| compound | space group | case | method | result |
|---|---|---|---|---|
| Sr0.25Ca0.75WO4 | I41/a | random alloy | hybrid DFT (HSE06) | E_c(k ≈ (0.36, 0.54, 0)) − E_VBM 6.05 eV |
| BaW₀.₁Mo₀.₉O₄ | I4₁/a | chemically disordered alloy | hybrid DFT (HSE06) | E_c(k) − E_VBM at zone-boundary k = (0, 0, 1) 5.67 eV; E_c(k ≈ (0.38, 0.36, 1)) − E_VBM 5.72 eV; E_c(k ≈ (0.3, 0.06, 1)) − E_VBM 5.84 eV |